Compound  Symmetry  Functional  Result
Fe2P3S  Pm  r²SCAN  electric field gradient V_zz at S 6.01 ×10²¹ V/m²; EFG asymmetry parameter η at the S site 0.86; S quadrupolar coupling magnitude 10.1 MHz; highest ν_NQR(S) 5.62 MHz
triclinic TlAsH2Cl8  P-1, #2  r²SCAN+rVV10  electric field gradient V_zz at Tl -13.7 ×10²¹ V/m²; EFG asymmetry parameter η at the Tl site 0.58; electric field gradient V_zz at As 4.80 ×10²¹ V/m²; EFG asymmetry parameter η at the As site 0.42; As quadrupolar coupling magnitude 36.1 MHz; highest ν_NQR(As) 18.6 MHz
monoclinic La2OI3  C2/m, #12  r²SCAN+rVV10  electric field gradient V_zz at O -0.79 ×10²¹ V/m²; EFG asymmetry parameter η at the O site 0.10; O quadrupolar coupling magnitude 0.491 MHz; highest ν_NQR(O) 0.147 MHz
Cs2ZrGe3O9  P63/m  r²SCAN  electric field gradient V_zz at Cs 10.6 ×10²¹ V/m²; EFG asymmetry parameter η at the Cs site 0.00; Cs quadrupolar coupling magnitude 0.883 MHz; highest ν_NQR(Cs) 0.189 MHz; electric field gradient V_zz at Zr -2.95 ×10²¹ V/m²; EFG asymmetry parameter η at the Zr site 0.00
Y6GaS4  Cmcm  r²SCAN  electric field gradient V_zz at Ga -2.44 ×10²¹ V/m²; EFG asymmetry parameter η at the Ga site 0.44; Ga quadrupolar coupling magnitude 10.1 MHz; highest ν_NQR(Ga) 5.21 MHz
monoclinic Mg8Pd2Sn  C2/m, #12  r²SCAN  electric field gradient V_zz at Sn 7.49 ×10²¹ V/m²; EFG asymmetry parameter η at the Sn site 0.05
Nb5Ag  Cmmm  r²SCAN  electric field gradient V_zz at Ag 5.11 ×10²¹ V/m²; EFG asymmetry parameter η at the Ag site 0.43
CH3LaO7S  P43  r²SCAN+rVV10  electric field gradient V_zz at La -9.27 ×10²¹ V/m²; EFG asymmetry parameter η at the La site 0.46; La quadrupolar coupling magnitude 46.2 MHz; highest ν_NQR(La) 9.67 MHz; electric field gradient V_zz at C 4.51 ×10²¹ V/m²; EFG asymmetry parameter η at the C site 0.56